Computed values

Within hybrid DFT (HSE06), C8H8N4O2 in No. 2 is found to have a computed min. direct gap of 3.80 eV and a computed band gap with SOC of 3.79 eV.

Within r²SCAN shifted to the HSE06 gap + SOC, C4H9Br2NO2Pb2 in No. 2 is found to have an energy at which direct absorption first reaches 1 per micrometre of 3.71 eV, a computed absorption onset relative to the band gap of 0.10 eV, an energy at which direct absorption first reaches 10 per micrometre of 3.87 eV, a direct absorption coefficient at 589 nm of 0.00 per μm and an ideal solar cell efficiency for a 0.5 μm thick absorber with direct absorption only of 0.5 %.

AgCuAl2S4 in I-42m was studied in DFT-PBEsol, where its mean atomic volume equals 19.3 Å³/atom.

Fm-3m LaP(100) on F-43m YPtSb(100) was studied in r²SCAN+rVV10 with HSE06 band edges, where its ΔEv (film relative to the substrate) equals -0.60 eV and its ΔEc (film relative to the substrate) equals -1.17 eV.

BeTe in P63mc was studied in r²SCAN+rVV10, where its BTE-calculated LTC along the a axis at 300 K using r2SCAN equals 62.25 W/m-K, its phonon thermal conductivity along b at 300 K from r²SCAN Boltzmann transport calculations equals 62.25 W/m-K, its lattice thermal conductivity along the c axis at 300 K (BTE, r2SCAN) equals 38.79 W/m-K, its phonon mean free path at 50% cumulative lattice thermal conductivity at 300 K (BTE, r2SCAN) equals 148.7 nm, its average lattice thermal conductivity κL at 300 K without isotope scattering (Boltzmann transport equation, r2SCAN) equals 102.98 W/m-K and its relative weight of four-phonon processes in the scattering of heat-conducting phonons at 300 K (r2SCAN Boltzmann transport) equals 10.3 %.

Interstitial Cl in Bi3Te2S in P-3m1 was studied in a hydrogen-like model (on r²SCAN+rVV10's band mass) (remark: a hydrogen-like estimate), where its acceptor level above the VBM equals 0.00 eV and its deepest defect transition level, from the nearer of the VBM and CBM equals 0.00 eV.

BBiNi in No. 2 was studied in r²SCAN+rVV10, where its theoretical density equals 9.40 g/cm³, its signed distance to the hull of all other phases (positive above) equals 76 meV atom⁻¹, its cohesion energy equals 4.68 eV/atom and its total density of states (TDOS) at EF equals 0.37 per eV per atom.

Within r²SCAN with HSE06 band edges, substitutional Si on the N site in baddeleyite-type NNbO in No. 14 (remark: further charges may be stable) is found to have a number of unpaired spins in charge state +3 of 0.00 and a number of unpaired spins in charge state +2 of 1.

MgZn6Zr5 in No. 71 was studied in DFT (r2SCAN), where its electric field gradient (EFG) Vzz at magnesium nuclei equals -0.51 ×10²¹ V/m², its asymmetry parameter of the electric field gradient at Mg equals 0.37, its Mg NQCC (absolute value) equals 2.46 MHz and its position of the highest-frequency peak in the magnesium NQR spectrum equals 0.719 MHz.

InMg2Sc in No. 123 was studied in rVV10, where its lowest zone-center optical phonon frequency (negative if imaginary) equals 133.2 cm^-1.

Within DFT (r2SCAN), LaAlSn in I41md is found to have an Im ε_inter at ħω = 3 eV of 17 and an Im ε_inter at ħω = 5 eV of 9.8.

C2MnSc in No. 38 was studied in DFT (r2SCAN), where its enthalpy of formation equals -0.31 eV/atom.

Within r²SCAN+rVV10, PbAl(OH)2F3 in P-1 is found to have an energy above the convex hull of 0.0 meV atom⁻¹, a cohesion energy of 4.67 eV/atom, a theoretical density of 5.58 g/cm³ and a formation energy E_f calculated with spin–orbit coupling (SOC) of -2.426 eV/atom. In experiments on it, the density is 5.36 g/cm³ (artroeite, single crystal, specific gravity).

Within Boltzmann equation in r²SCAN+U, monoclinic CuO in No. 15 (remark: without scattering by spins) is found to have a κL,max/κL,min at 300 K from the r²SCAN+U phonon BTE of 2.17, a smallest principal value of the lattice thermal conductivity tensor at 300 K from the Boltzmann transport equation with r²SCAN+U of 31.72 W/m-K and an average lattice thermal conductivity at 300 K (r2SCAN+U) of 48.42 W/m-K. Experimentally, CuO (C2/c) has a thermal conductivity of 17.65 W/(m K) (300 K).

Within r²SCAN+U+rVV10, Br4NaTi in No. 10 is found to have a shortest Ti–Br distance of 2.54 Å and a shortest Na–Br distance of 2.89 Å.

Within DFT (r2SCAN), C2V3 in No. 11 is found to have an average partial charge on vanadium by Bader partitioning of 1.18 e and an average partial charge on carbon by Bader partitioning of -1.77 e.

Within DFT (r2SCAN), C54 Ge2Ti in No. 70 (+1% biaxial strain in the (010) plane, other dimensions held) is found to have a nearest-neighbor distance averaged over all atoms of 2.641 Å, a shortest Ge–neighbor distance in the first coordination shell of 2.641 Å and a longest Ge–neighbour distance in the first coordination sphere of 2.935 Å.

Within hybrid DFT (HSE06), Bi7Na15Nd12O36 in No. 1 (remark: 4f levels left out) is found to have a computed energy band gap of 2.70 eV.

Cl6CsLaRb2 in No. 146 was studied in r²SCAN+rVV10, where its energy above the convex hull equals 77 meV atom⁻¹, its cohesion energy equals 3.95 eV/atom and its theoretical density equals 2.82 g/cm³.

Within DFT (r2SCAN), CuPt3Sn4Y2 in No. 115 is found to have an Im ε_inter at ħω = 3 eV of 11 and an Im ε_inter at ħω = 5 eV of 7.2.

Within DFT (r2SCAN), Ge3N8Si2Zr in No. 166 (remark: without LO-TO splitting) is found to have a top zone-centre optical mode of 895 cm^-1.

Within hybrid DFT (HSE06), a two-dimensional (2D) nanosheet of MoSe2Te2V in No. 6 (2 layers) is found to have a net magnetic moment μ of 0.17 μB/atom.

Ca2Pd in Pnma was studied in DFT (r2SCAN), where its mean Bader basin volume V_Bader of Ca equals 16.8 Å^3 and its mean Bader basin volume V_Bader of Pd equals 47.7 Å^3.

Within DFT (r2SCAN), RhTi6Zn5 in No. 71 is found to have a volume dependence of the magnetic moment, ∂ln m/∂ln V of 5.52 and a bulk modulus B of 125 GPa.

the Ca2GaZn3(001) surface in No. 8 (outermost layer CaZn, subsurface Ga) was studied in DFT (r2SCAN), where its vacuum work function equals 2.78 eV.

BaMo2O6Sr in No. 225 was studied in DFT (r2SCAN), where its computed energy band gap equals 0.00 eV.

Within DFT (r2SCAN), Mg2Rh5GaP2 in P4/mbm is found to have an intensity reflection coefficient at 450 nm of 48 %, an intensity reflection coefficient at 550 nm of 51 %, an intensity reflection coefficient at 633 nm of 52 % and an intensity reflection coefficient at 650 nm of 52 %.

a PtSeS/MoTeSe van der Waals heterostructure was studied in r²SCAN+rVV10 with HSE06 band edges (remark: this method failed a lab check: barrier for holes), where its ΔEv (bottom layer relative to the top layer) equals 0.886 eV.

Within DFT (r2SCAN), Ba2MgCu2 in R-3m is found to have a maximum local moment m_max of 0.06 μB and an abs(P(EF)) of 16 %.

Bi2O4SZr in No. 123 was studied in hybrid DFT (HSE06), where its computed energy band gap equals 1.55 eV.

Within r²SCAN+rVV10 with HSE06 band edges, a native Cd interstitial in Cd3Te4Zn in No. 121 (remark: further charges may be stable) is found to have a ZPL for capture of a valence-band hole (initial charge state +1) of 1.19 eV, a relaxation energy for hole capture in charge state +1 of 0.33 eV, an average phonon energy for hole capture in charge state +1 of 16 meV, a lower bound on the HR factor for hole capture at charge +1 of 21.4, a crossing-point barrier for nonradiative multiphonon hole capture by the center in charge state +1 of 0.55 eV and a peak photon energy emitted if hole capture by the +1 charge state is radiative of 0.86 eV.

the MoSi2(001) surface in No. 66 was studied in DFT (r2SCAN), where its surface formation energy equals 2.20 J m⁻².